First-principles data

r2SCAN with HSE06 band edges predicts that Ni on Zn's site in brannerite-type ZnV2O6 (C2/m) has a ZPL position for electron capture by a center of charge +1 of 2.74 eV, an E_rel (e⁻ capture at q = +1) of 0.75 eV, a mean phonon energy ħω for electron capture at q = +1 of 75 meV, a vertical emission energy for radiative electron capture by the +1 state of 1.99 eV and an emission linewidth at 300 K for electron capture by the +1 charge state of 0.59 eV.

r2SCAN with HSE06 band edges predicts that the Ca vacancy in BaCa₂MgO₈Si₂ (P-3) has a ZPL position for electron capture by a center of charge -1 of 4.93 eV, an E_rel (e⁻ capture at q = -1) of 1.58 eV, a mean phonon energy ħω for electron capture at q = -1 of 68 meV, a classical barrier for nonradiative electron capture in the -1 charge state of 1.78 eV, a vertical emission energy for radiative electron capture by the -1 state of 3.35 eV and an emission linewidth at 300 K for electron capture by the -1 charge state of 0.83 eV.

r2SCAN with HSE06 band edges predicts that C on the N site in sodalite-type Mg₄N₁₂P₆S has a ZPL position for electron capture by a center of charge 0 of 3.67 eV, an E_rel (e⁻ capture at q = 0) of 0.83 eV, a mean phonon energy ħω for electron capture at q = 0 of 98 meV, a lower bound on the Huang–Rhys factor S for electron capture in charge state 0 of 8.5, a classical barrier for nonradiative electron capture in the 0 charge state of 2.41 eV and a vertical emission energy for radiative electron capture by the 0 state of 2.83 eV.

HSE06 gives Mo on the vanadium site in shcherbinaite (O₅V₂) (remark: further charges may be stable) a zero-phonon transition energy for hole capture by the q = 0 defect of 2.44 eV, a Franck-Condon shift dFC for capture of a hole by a center of charge 0 of 0.79 eV, a mean phonon energy Eph for capture of a hole by the 0 charge state of 93 meV, a Huang–Rhys factor S (lower bound, hole capture, q = 0) of 8.5, a classical barrier for nonradiative hole capture in charge state 0 of 0.86 eV and a PL band maximum ħω_max for radiative capture of a VBM hole in charge state 0 of 1.65 eV.

r2SCAN with HSE06 band edges predicts that Ga on the Sr site in Ga₂O₄Sr (P2₁/c) (4e (0.46, 0.74, 0.15)) has a zero-phonon transition energy for hole capture by the q = 0 defect of 3.55 eV, a Franck-Condon shift dFC for capture of a hole by a center of charge 0 of 1.42 eV, a mean phonon energy Eph for capture of a hole by the 0 charge state of 49 meV, a classical barrier for nonradiative hole capture in charge state 0 of 0.80 eV, a PL band maximum ħω_max for radiative capture of a VBM hole in charge state 0 of 2.13 eV and an emission FWHM at 300 K for hole capture in charge state 0 of 0.72 eV.

r2SCAN with HSE06 band edges gives Sn on the Ga site in Cu₃Ga₃Se₈Si (P-4) (2g (0, 0.5, 0.74)) a zero-phonon transition energy for hole capture by the q = 0 defect of 1.33 eV, a Franck-Condon shift dFC for capture of a hole by a center of charge 0 of 0.25 eV, a mean phonon energy Eph for capture of a hole by the 0 charge state of 24 meV, a Huang–Rhys factor S (lower bound, hole capture, q = 0) of 10.1, a classical barrier for nonradiative hole capture in charge state 0 of 1.20 eV and a PL band maximum ħω_max for radiative capture of a VBM hole in charge state 0 of 1.09 eV.

r2SCAN with HSE06 band edges predicts that Li on Ca's site in Ca2HfO4 (Pbam) has a ZPL position for electron capture by a center of charge 0 of 4.50 eV, an E_rel (e⁻ capture at q = 0) of 1.22 eV, a mean phonon energy ħω for electron capture at q = 0 of 49 meV, a lower bound on the Huang–Rhys factor S for electron capture in charge state 0 of 25.0, a classical barrier for nonradiative electron capture in the 0 charge state of 2.19 eV and a vertical emission energy for radiative electron capture by the 0 state of 3.27 eV.

DD-RSH-CAM gives Ge on the Mg site in chalcopyrite As₂GeMg a zero-phonon transition energy for hole capture by the q = +1 defect of 0.93 eV, a Franck-Condon shift dFC for capture of a hole by a center of charge +1 of 0.27 eV, a mean phonon energy Eph for capture of a hole by the +1 charge state of 22 meV, a Huang–Rhys factor S (lower bound, hole capture, q = +1) of 11.9, a classical barrier for nonradiative hole capture in charge state +1 of 0.42 eV and a PL band maximum ħω_max for radiative capture of a VBM hole in charge state +1 of 0.67 eV.

r2SCAN+rVV10 with HSE06 band edges gives a Mo interstitial in α-MoO₃ (remark: further charges may be stable) a ZPL position for electron capture by a center of charge +5 of 1.67 eV, an E_rel (e⁻ capture at q = +5) of 0.15 eV, a mean phonon energy ħω for electron capture at q = +5 of 67 meV, a lower bound on the Huang–Rhys factor S for electron capture in charge state +5 of 2.2, a classical barrier for nonradiative electron capture in the +5 charge state of 3.85 eV and a vertical emission energy for radiative electron capture by the +5 state of 1.52 eV.

r2SCAN with HSE06 band edges predicts that the O vacancy in BiO₆ScSr₂ (P2₁/c) (4e (0.25, 0.71, 0.04)) (remark: further charges may be stable) has a zero-phonon transition energy for hole capture by the q = +1 defect of 1.92 eV, a Franck-Condon shift dFC for capture of a hole by a center of charge +1 of 0.99 eV, a mean phonon energy Eph for capture of a hole by the +1 charge state of 49 meV, a Huang–Rhys factor S (lower bound, hole capture, q = +1) of 20.2, a classical barrier for nonradiative hole capture in charge state +1 of 0.22 eV and a PL band maximum ħω_max for radiative capture of a VBM hole in charge state +1 of 0.92 eV.

r2SCAN with HSE06 band edges predicts that K on the Ba site in BaO₈P₂Zn₂ (P2₁/c) (remark: further charges may be stable) has a ZPL position for electron capture by a center of charge 0 of 4.48 eV, an E_rel (e⁻ capture at q = 0) of 1.28 eV, a mean phonon energy ħω for electron capture at q = 0 of 75 meV, a lower bound on the Huang–Rhys factor S for electron capture in charge state 0 of 17.0, a classical barrier for nonradiative electron capture in the 0 charge state of 2.01 eV and a vertical emission energy for radiative electron capture by the 0 state of 3.20 eV.

r2SCAN+rVV10 with HSE06 band edges gives the Te vacancy in Ca₂SrTe₃ (Immm) (4j site at (0.5, 0, 0.17)) (remark: further charges may be stable) a ZPL position for electron capture by a center of charge +2 of 1.24 eV, an E_rel (e⁻ capture at q = +2) of 0.43 eV, a mean phonon energy ħω for electron capture at q = +2 of 17 meV, a lower bound on the Huang–Rhys factor S for electron capture in charge state +2 of 24.8, a classical barrier for nonradiative electron capture in the +2 charge state of 0.38 eV and a vertical emission energy for radiative electron capture by the +2 state of 0.81 eV.

r2SCAN with HSE06 band edges predicts that Sn on the Ca site in B₂CaO₆Sn (R-3) (remark: further charges may be stable) has a ZPL position for electron capture by a center of charge +1 of 3.03 eV, an E_rel (e⁻ capture at q = +1) of 1.18 eV, a mean phonon energy ħω for electron capture at q = +1 of 66 meV, a lower bound on the Huang–Rhys factor S for electron capture in charge state +1 of 17.9, a classical barrier for nonradiative electron capture in the +1 charge state of 0.72 eV and a vertical emission energy for radiative electron capture by the +1 state of 1.84 eV.

r2SCAN with HSE06 band edges gives Cl on the O site in O₈Pb₅S (P2₁/c) (4e (0.14, 0.67, 0.21)) (remark: further charges may be stable) a zero-phonon transition energy for hole capture by the q = 0 defect of 3.01 eV, a Franck-Condon shift dFC for capture of a hole by a center of charge 0 of 1.00 eV, a mean phonon energy Eph for capture of a hole by the 0 charge state of 36 meV, a classical barrier for nonradiative hole capture in charge state 0 of 1.01 eV, a PL band maximum ħω_max for radiative capture of a VBM hole in charge state 0 of 2.01 eV and an emission FWHM at 300 K for hole capture in charge state 0 of 0.58 eV.

r2SCAN with HSE06 band edges gives a Ga interstitial in Cr₂GaO₈Rb (C2/m) a zero-phonon transition energy for hole capture by the q = +1 defect of 2.56 eV, a Franck-Condon shift dFC for capture of a hole by a center of charge +1 of 1.88 eV, a mean phonon energy Eph for capture of a hole by the +1 charge state of 27 meV and a Huang–Rhys factor S (lower bound, hole capture, q = +1) of 70.6.

r2SCAN with HSE06 band edges predicts that Al on Mg's site in BaAg2MgV2O8 (P-3) (remark: further charges may be stable) has a zero-phonon transition energy for hole capture by the q = 0 defect of 3.37 eV, a Franck-Condon shift dFC for capture of a hole by a center of charge 0 of 0.82 eV, a mean phonon energy Eph for capture of a hole by the 0 charge state of 75 meV, a Huang–Rhys factor S (lower bound, hole capture, q = 0) of 10.9, a classical barrier for nonradiative hole capture in charge state 0 of 1.97 eV and a PL band maximum ħω_max for radiative capture of a VBM hole in charge state 0 of 2.55 eV.

r2SCAN with HSE06 band edges gives the Sb vacancy in Al₃Ge₂O₁₄SbSr₃ (P321) (remark: further charges may be stable) a zero-phonon transition energy for hole capture by the q = -2 defect of 2.85 eV, a Franck-Condon shift dFC for capture of a hole by a center of charge -2 of 1.83 eV, a PL band maximum ħω_max for radiative capture of a VBM hole in charge state -2 of 1.02 eV and an emission FWHM at 300 K for hole capture in charge state -2 of 0.74 eV.

r2SCAN with HSE06 band edges gives Mg vacancy in wolframite-type MgWO4 (P2/c) (remark: further charges may be stable) a ZPL position for electron capture by a center of charge +2 of 3.47 eV, an E_rel (e⁻ capture at q = +2) of 1.63 eV, a vertical emission energy for radiative electron capture by the +2 state of 1.84 eV and an emission linewidth at 300 K for electron capture by the +2 charge state of 0.90 eV.

r2SCAN with HSE06 band edges gives Ga on Ti's site in K2TiO3 (Cmcm) a ZPL position for electron capture by a center of charge 0 of 3.21 eV, an E_rel (e⁻ capture at q = 0) of 1.03 eV, a mean phonon energy ħω for electron capture at q = 0 of 49 meV, a lower bound on the Huang–Rhys factor S for electron capture in charge state 0 of 21.0, a classical barrier for nonradiative electron capture in the 0 charge state of 1.15 eV and a vertical emission energy for radiative electron capture by the 0 state of 2.18 eV.

r2SCAN with HSE06 band edges predicts that the Cd vacancy in AsCdPSi (I2₁2₁2₁) has a ZPL position for electron capture by a center of charge +2 of 1.56 eV, an E_rel (e⁻ capture at q = +2) of 0.45 eV, a mean phonon energy ħω for electron capture at q = +2 of 18 meV, a classical barrier for nonradiative electron capture in the +2 charge state of 0.68 eV, a vertical emission energy for radiative electron capture by the +2 state of 1.11 eV and an emission linewidth at 300 K for electron capture by the +2 charge state of 0.37 eV.

r2SCAN+rVV10 with HSE06 band edges predicts that O on the Cl site in Cl₁₉LiNb₆ (Pmma) (4j site at (0.05, 0.5, 0.34)) has a zero-phonon transition energy for hole capture by the q = -1 defect of 1.12 eV, a Franck-Condon shift dFC for capture of a hole by a center of charge -1 of 0.30 eV, a mean phonon energy Eph for capture of a hole by the -1 charge state of 39 meV, a Huang–Rhys factor S (lower bound, hole capture, q = -1) of 7.7, a classical barrier for nonradiative hole capture in charge state -1 of 0.56 eV and a PL band maximum ħω_max for radiative capture of a VBM hole in charge state -1 of 0.82 eV.

r2SCAN with HSE06 band edges gives vanadium on the In site in In₂O₅Ra₂ (Ima2) (4b site (0.25, 0.56, 0.02)) (remark: further charges may be stable) a zero-phonon transition energy for hole capture by the q = +1 defect of 1.56 eV, a Franck-Condon shift dFC for capture of a hole by a center of charge +1 of 0.88 eV, a mean phonon energy Eph for capture of a hole by the +1 charge state of 75 meV and a Huang–Rhys factor S (lower bound, hole capture, q = +1) of 11.7.

r2SCAN with HSE06 band edges predicts that Zn on the Al site in AlN (remark: further charges may be stable) has a ZPL position for electron capture by a center of charge 0 of 4.30 eV, an E_rel (e⁻ capture at q = 0) of 0.53 eV, a mean phonon energy ħω for electron capture at q = 0 of 79 meV, a lower bound on the Huang–Rhys factor S for electron capture in charge state 0 of 6.7, a classical barrier for nonradiative electron capture in the 0 charge state of 6.72 eV and a vertical emission energy for radiative electron capture by the 0 state of 3.77 eV.

r2SCAN+rVV10 with HSE06 band edges gives S on the O site in C₁₆H₆O₈Pb₂ (C2/m) (8j site at (0.2, 0.19, 0.79)) a ZPL position for electron capture by a center of charge +1 of 2.89 eV, an E_rel (e⁻ capture at q = +1) of 0.81 eV, a mean phonon energy ħω for electron capture at q = +1 of 68 meV, a classical barrier for nonradiative electron capture in the +1 charge state of 1.34 eV, a vertical emission energy for radiative electron capture by the +1 state of 2.08 eV and an emission linewidth at 300 K for electron capture by the +1 charge state of 0.59 eV.